Computed values

ordered Ba₀.₅Sr₀.₅AuSF [P4mm] by LDA -> volume of the conventional unit cell (8 atoms) 147.2 Å³
Y₂LaMg₅ [Fmmm] by PET-OMat-S (machine-learned potential) -> unit cell volume 865.2 Å³, number of formula units Z 4, volume per atom 27.04 Å³
GaIn₂P₂As [P3m1] by GFN1-xTB (tight binding) -> cell volume V 150.5 Å³, number of atoms in the cell 6, volume per atom 25.08 Å³
MgCa₂Te₂I₂ [R3̄m] by HSE06+D3 -> unit cell volume (hexagonal axes, 21 atoms) 665.1 Å³
HfGe [Pnma] by PET-MAD-S 1.6 (machine-learned potential) -> volume of the conventional unit cell (Z = 4) 145.2 Å³
ScCu₃ [I4/mmm] by GGA-PBEsol -> conventional cell volume 108.9 Å³, number of atoms in the cell 8
beta-MgAgSb [P4/nmm] by GGA-PBE -> unit-cell volume (6 atoms) 136.9 Å³
LiBiSi2O6 [C2/c] by r²SCAN -> volume of the conventional unit cell (40 atoms) 466.0 Å³